DFT results

r2SCAN meta-GGA predicts that Ga₂ZnSrSi [Imm2, no. 44] has a plasma energy ħω_p of 4.23 eV, a root-mean-square Fermi velocity of 8.01 ×10⁵ m/s, a λ × ρ0 of 23.5 ×10⁻¹⁶ Ω m², a minimum plasma frequency of 3.04 eV, a maximum plasma frequency of 5.19 eV and a ρ0λ along the best axis of 16.1 ×10⁻¹⁶ Ω m².
r2SCAN meta-GGA gives MnAs₄ [C2/m, no. 12] a plasma energy ħω_p of 3.24 eV, a root-mean-square Fermi velocity of 4.61 ×10⁵ m/s, a λ × ρ0 of 22.6 ×10⁻¹⁶ Ω m², a minimum plasma frequency of 2.36 eV, a maximum plasma frequency of 3.88 eV and a ρ0λ along the best axis of 16.1 ×10⁻¹⁶ Ω m².